Within r2SCAN, Ti5Sn2As2 in Cmce is found to have an unscreened intraband plasma energy of 1.76 eV, a lowest of the three principal unscreened plasma energies of 1.69 eV, a lowest plasmon frequency of 17.85 eV, a solar absorptance of an opaque sample of 47 %, a visible light transmission (VLT) through a 10 nm film of 29 % and an energy width ΔE of the hyperbolic window of 0.00 eV.

orthorhombic intermetallic Sc2Ru2Al in Immm was studied in r2SCAN, where its unscreened intraband plasma energy equals 3.77 eV, its lowest of the three principal unscreened plasma energies equals 3.32 eV, its lowest plasmon frequency equals 14.70 eV, its solar absorptance of an opaque sample equals 41 %, its visible light transmission (VLT) through a 10 nm film equals 23 % and its energy width ΔE of the hyperbolic window equals 0.00 eV.